compound, symmetry, functional, result
Zr3SiO8, I-42m, r²SCAN, dominant Raman mode frequency 577 cm^-1; area percentage of the strongest Raman peak 20; scattering efficiency of the most intense Raman band 90 ×10⁻⁹ per cm per sr; Raman scattering efficiency dS/dΩ summed over all modes 450 ×10⁻⁹ per cm per sr; mean optical dielectric constant 4.62
Ba2AuCuAs2, Amm2, r²SCAN+rVV10, atomic volume 26.0 A^3/atom
"film of RbBr(100) (Fm-3m) on BaTe(100) (Fm-3m), coincidence cell 2", -, r²SCAN+rVV10, work of separation (WoS) 0.213 J m-2; shortest interatomic distance across the interface 3.70 Å; interfacial dipole shift -0.460 eV
AgCu2GeF8, P-1, HSE, theoretical band-gap energy 0.51 eV